Formula & Space group & System & Theory & Yellowness b* & Chroma C* & Share of sunlight that a flat surface absorbs [%] & Transmittance of daylight through a film 10 nm thick [%] & Width of the hyperbolic range of photon energy [eV] & Contrast of the reflectance between polarisations at 633 nm [points] \\
\hline
Ca$_3$LaIr & P4/mmm & wavelength: 633, thickness: 10 & PBEsol & 4 & 5 & 41 & 41 & 0.00 & 7 \\